DFT results

r2SCAN run on Sr(PF6)F (P-1) finished: vibrational Helmholtz energy A_vib at 50 K = 68 meV atom⁻¹, vibrational Helmholtz energy A_vib at 100 K = 66 meV atom⁻¹, vibrational Helmholtz energy A_vib at 200 K = 53 meV atom⁻¹, vibrational Helmholtz energy A_vib at 298 K = 34 meV atom⁻¹, vibrational Helmholtz energy A_vib at 600 K = -61 meV atom⁻¹, vibrational Helmholtz energy A_vib at 1000 K = -241 meV atom⁻¹
r2SCAN run on In2Ga3P3S3 (Pmm2) finished: vibrational Helmholtz energy A_vib at 50 K = 41 meV atom⁻¹, vibrational Helmholtz energy A_vib at 100 K = 37 meV atom⁻¹, vibrational Helmholtz energy A_vib at 200 K = 21 meV atom⁻¹, vibrational Helmholtz energy A_vib at 298 K = -5 meV atom⁻¹, vibrational Helmholtz energy A_vib at 600 K = -126 meV atom⁻¹, vibrational Helmholtz energy A_vib at 1000 K = -344 meV atom⁻¹
r2SCAN run on GdCuO3 (Pnma) finished: vibrational Helmholtz energy A_vib at 50 K = 62 meV atom⁻¹, vibrational Helmholtz energy A_vib at 100 K = 60 meV atom⁻¹, vibrational Helmholtz energy A_vib at 200 K = 50 meV atom⁻¹, vibrational Helmholtz energy A_vib at 298 K = 33 meV atom⁻¹, vibrational Helmholtz energy A_vib at 600 K = -57 meV atom⁻¹, vibrational Helmholtz energy A_vib at 1000 K = -233 meV atom⁻¹
r2SCAN run on TbScGe (I4/mmm) finished: vibrational Helmholtz energy A_vib at 50 K = 25 meV atom⁻¹, vibrational Helmholtz energy A_vib at 100 K = 21 meV atom⁻¹, vibrational Helmholtz energy A_vib at 200 K = -2 meV atom⁻¹, vibrational Helmholtz energy A_vib at 298 K = -35 meV atom⁻¹, vibrational Helmholtz energy A_vib at 600 K = -181 meV atom⁻¹, vibrational Helmholtz energy A_vib at 1000 K = -435 meV atom⁻¹
r²SCAN+rVV10 run on SnS (P212121) finished: vibrational Helmholtz energy A_vib at 50 K = 27 meV atom⁻¹, vibrational Helmholtz energy A_vib at 100 K = 21 meV atom⁻¹, vibrational Helmholtz energy A_vib at 200 K = -3 meV atom⁻¹, vibrational Helmholtz energy A_vib at 298 K = -38 meV atom⁻¹, vibrational Helmholtz energy A_vib at 600 K = -187 meV atom⁻¹, vibrational Helmholtz energy A_vib at 1000 K = -446 meV atom⁻¹
r2SCAN run on Sr2YCu2AlO7 (Ima2) finished: vibrational Helmholtz energy A_vib at 50 K = 59 meV atom⁻¹, vibrational Helmholtz energy A_vib at 100 K = 57 meV atom⁻¹, vibrational Helmholtz energy A_vib at 200 K = 47 meV atom⁻¹, vibrational Helmholtz energy A_vib at 298 K = 28 meV atom⁻¹, vibrational Helmholtz energy A_vib at 600 K = -68 meV atom⁻¹, vibrational Helmholtz energy A_vib at 1000 K = -250 meV atom⁻¹
r2SCAN run on AgBi2RhO6 (R3) finished: vibrational Helmholtz energy A_vib at 50 K = 51 meV atom⁻¹, vibrational Helmholtz energy A_vib at 100 K = 48 meV atom⁻¹, vibrational Helmholtz energy A_vib at 200 K = 34 meV atom⁻¹, vibrational Helmholtz energy A_vib at 298 K = 11 meV atom⁻¹, vibrational Helmholtz energy A_vib at 600 K = -98 meV atom⁻¹, vibrational Helmholtz energy A_vib at 1000 K = -300 meV atom⁻¹
r2SCAN run on CuBF4 (copper(I) tetrafluoroborate) (P2_1/c) finished: vibrational Helmholtz energy A_vib at 50 K = 75 meV atom⁻¹, vibrational Helmholtz energy A_vib at 100 K = 72 meV atom⁻¹, vibrational Helmholtz energy A_vib at 200 K = 58 meV atom⁻¹, vibrational Helmholtz energy A_vib at 298 K = 37 meV atom⁻¹, vibrational Helmholtz energy A_vib at 600 K = -62 meV atom⁻¹, vibrational Helmholtz energy A_vib at 1000 K = -247 meV atom⁻¹
r2SCAN run on La2MgRuO6 (R-3) finished: vibrational Helmholtz energy A_vib at 50 K = 59 meV atom⁻¹, vibrational Helmholtz energy A_vib at 100 K = 57 meV atom⁻¹, vibrational Helmholtz energy A_vib at 200 K = 46 meV atom⁻¹, vibrational Helmholtz energy A_vib at 298 K = 27 meV atom⁻¹, vibrational Helmholtz energy A_vib at 600 K = -67 meV atom⁻¹, vibrational Helmholtz energy A_vib at 1000 K = -250 meV atom⁻¹
r²SCAN+rVV10 run on Bi2Sb2S3 (R-3m) finished: vibrational Helmholtz energy A_vib at 50 K = 23 meV atom⁻¹, vibrational Helmholtz energy A_vib at 100 K = 16 meV atom⁻¹, vibrational Helmholtz energy A_vib at 200 K = -10 meV atom⁻¹, vibrational Helmholtz energy A_vib at 298 K = -47 meV atom⁻¹, vibrational Helmholtz energy A_vib at 600 K = -206 meV atom⁻¹, vibrational Helmholtz energy A_vib at 1000 K = -477 meV atom⁻¹
r2SCAN run on CuPt-ordered InGaP2 (R3m) finished: vibrational Helmholtz energy A_vib at 50 K = 41 meV atom⁻¹, vibrational Helmholtz energy A_vib at 100 K = 38 meV atom⁻¹, vibrational Helmholtz energy A_vib at 200 K = 22 meV atom⁻¹, vibrational Helmholtz energy A_vib at 298 K = -3 meV atom⁻¹, vibrational Helmholtz energy A_vib at 600 K = -122 meV atom⁻¹, vibrational Helmholtz energy A_vib at 1000 K = -338 meV atom⁻¹
r²SCAN+U run on FeAlTeO6 (P-31c) finished: vibrational Helmholtz energy A_vib at 50 K = 80 meV atom⁻¹, vibrational Helmholtz energy A_vib at 100 K = 80 meV atom⁻¹, vibrational Helmholtz energy A_vib at 200 K = 74 meV atom⁻¹, vibrational Helmholtz energy A_vib at 298 K = 63 meV atom⁻¹, vibrational Helmholtz energy A_vib at 600 K = -5 meV atom⁻¹, vibrational Helmholtz energy A_vib at 1000 K = -149 meV atom⁻¹
r²SCAN+rVV10 run on Ag3CrSe4 (P-43m) finished: vibrational Helmholtz energy A_vib at 50 K = 22 meV atom⁻¹, vibrational Helmholtz energy A_vib at 100 K = 14 meV atom⁻¹, vibrational Helmholtz energy A_vib at 200 K = -16 meV atom⁻¹, vibrational Helmholtz energy A_vib at 298 K = -57 meV atom⁻¹, vibrational Helmholtz energy A_vib at 600 K = -225 meV atom⁻¹, vibrational Helmholtz energy A_vib at 1000 K = -508 meV atom⁻¹
r²SCAN+rVV10 run on KErTe2 (R-3m) finished: vibrational Helmholtz energy A_vib at 50 K = 18 meV atom⁻¹, vibrational Helmholtz energy A_vib at 100 K = 10 meV atom⁻¹, vibrational Helmholtz energy A_vib at 200 K = -19 meV atom⁻¹, vibrational Helmholtz energy A_vib at 298 K = -60 meV atom⁻¹, vibrational Helmholtz energy A_vib at 600 K = -230 meV atom⁻¹, vibrational Helmholtz energy A_vib at 1000 K = -516 meV atom⁻¹
r²SCAN+rVV10 run on C6H14N4 (C2/c) finished: vibrational Helmholtz energy A_vib at 50 K = 237 meV atom⁻¹, vibrational Helmholtz energy A_vib at 100 K = 236 meV atom⁻¹, vibrational Helmholtz energy A_vib at 200 K = 230 meV atom⁻¹, vibrational Helmholtz energy A_vib at 298 K = 222 meV atom⁻¹, vibrational Helmholtz energy A_vib at 600 K = 177 meV atom⁻¹, vibrational Helmholtz energy A_vib at 1000 K = 86 meV atom⁻¹
r²SCAN+rVV10 run on GaTeCl (Pnnm) finished: vibrational Helmholtz energy A_vib at 50 K = 26 meV atom⁻¹, vibrational Helmholtz energy A_vib at 100 K = 21 meV atom⁻¹, vibrational Helmholtz energy A_vib at 200 K = -4 meV atom⁻¹, vibrational Helmholtz energy A_vib at 298 K = -39 meV atom⁻¹, vibrational Helmholtz energy A_vib at 600 K = -190 meV atom⁻¹, vibrational Helmholtz energy A_vib at 1000 K = -450 meV atom⁻¹
r2SCAN run on Mg2GeS4 (I-42m) finished: vibrational Helmholtz energy A_vib at 50 K = 44 meV atom⁻¹, vibrational Helmholtz energy A_vib at 100 K = 42 meV atom⁻¹, vibrational Helmholtz energy A_vib at 200 K = 27 meV atom⁻¹, vibrational Helmholtz energy A_vib at 298 K = 3 meV atom⁻¹, vibrational Helmholtz energy A_vib at 600 K = -110 meV atom⁻¹, vibrational Helmholtz energy A_vib at 1000 K = -318 meV atom⁻¹
r²SCAN+U run on CaCoSi2O6 (C2/c) finished: vibrational Helmholtz energy A_vib at 50 K = 86 meV atom⁻¹, vibrational Helmholtz energy A_vib at 100 K = 85 meV atom⁻¹, vibrational Helmholtz energy A_vib at 200 K = 78 meV atom⁻¹, vibrational Helmholtz energy A_vib at 298 K = 65 meV atom⁻¹, vibrational Helmholtz energy A_vib at 600 K = -6 meV atom⁻¹, vibrational Helmholtz energy A_vib at 1000 K = -154 meV atom⁻¹
r2SCAN run on Ag6GeF12 (R-3) finished: vibrational Helmholtz energy A_vib at 50 K = 37 meV atom⁻¹, vibrational Helmholtz energy A_vib at 100 K = 32 meV atom⁻¹, vibrational Helmholtz energy A_vib at 200 K = 11 meV atom⁻¹, vibrational Helmholtz energy A_vib at 298 K = -20 meV atom⁻¹, vibrational Helmholtz energy A_vib at 600 K = -156 meV atom⁻¹, vibrational Helmholtz energy A_vib at 1000 K = -395 meV atom⁻¹
r2SCAN run on Hg3(AsO4)Br (P2_13) finished: vibrational Helmholtz energy A_vib at 50 K = 46 meV atom⁻¹, vibrational Helmholtz energy A_vib at 100 K = 40 meV atom⁻¹, vibrational Helmholtz energy A_vib at 200 K = 18 meV atom⁻¹, vibrational Helmholtz energy A_vib at 298 K = -14 meV atom⁻¹, vibrational Helmholtz energy A_vib at 600 K = -149 meV atom⁻¹, vibrational Helmholtz energy A_vib at 1000 K = -385 meV atom⁻¹
r²SCAN+rVV10 run on SnSe3 (P2_1/m) finished: vibrational Helmholtz energy A_vib at 50 K = 19 meV atom⁻¹, vibrational Helmholtz energy A_vib at 100 K = 12 meV atom⁻¹, vibrational Helmholtz energy A_vib at 200 K = -18 meV atom⁻¹, vibrational Helmholtz energy A_vib at 298 K = -59 meV atom⁻¹, vibrational Helmholtz energy A_vib at 600 K = -230 meV atom⁻¹, vibrational Helmholtz energy A_vib at 1000 K = -516 meV atom⁻¹
r²SCAN+rVV10 run on K2PdCl4 (P4/mmm) finished: vibrational Helmholtz energy A_vib at 50 K = 28 meV atom⁻¹, vibrational Helmholtz energy A_vib at 100 K = 23 meV atom⁻¹, vibrational Helmholtz energy A_vib at 200 K = 0.0 meV atom⁻¹, vibrational Helmholtz energy A_vib at 298 K = -34 meV atom⁻¹, vibrational Helmholtz energy A_vib at 600 K = -180 meV atom⁻¹, vibrational Helmholtz energy A_vib at 1000 K = -433 meV atom⁻¹
r2SCAN run on NiTi4S8 (C2/m) finished: vibrational Helmholtz energy A_vib at 50 K = 44 meV atom⁻¹, vibrational Helmholtz energy A_vib at 100 K = 42 meV atom⁻¹, vibrational Helmholtz energy A_vib at 200 K = 30 meV atom⁻¹, vibrational Helmholtz energy A_vib at 298 K = 8 meV atom⁻¹, vibrational Helmholtz energy A_vib at 600 K = -99 meV atom⁻¹, vibrational Helmholtz energy A_vib at 1000 K = -300 meV atom⁻¹
r2SCAN run on B2 ScCu (Pm-3m) finished: vibrational Helmholtz energy A_vib at 50 K = 26 meV atom⁻¹, vibrational Helmholtz energy A_vib at 100 K = 22 meV atom⁻¹, vibrational Helmholtz energy A_vib at 200 K = 0.0 meV atom⁻¹, vibrational Helmholtz energy A_vib at 298 K = -33 meV atom⁻¹, vibrational Helmholtz energy A_vib at 600 K = -177 meV atom⁻¹, vibrational Helmholtz energy A_vib at 1000 K = -429 meV atom⁻¹